crystal & space group & method & result \\
\hline
SrScAgSSe$_2$ & Cmcm & DFT (PBEsol) & unit cell volume 530.8 Å³; number of formula units Z 4 \\
ordered Sc$_{0.25}$In$_{0.5}$Al$_{0.25}$N & I4/mmm & MACE-MPA-0 (machine-learned potential) & unit cell volume 186.1 Å³; number of atoms in the cell 16 \\
ordered Cd$_{0.75}$Hg$_{0.25}$S$_{0.75}$Se$_{0.25}$ & Pm & r2SCAN meta-GGA & unit cell volume 211.1 Å³; number of atoms in the cell 8 \\
Cu5SnSb & P4/mmm & r2SCAN+SOC & unit cell volume 109.4 Å³; number of formula units Z 1; volume per atom 15.62 Å³ \\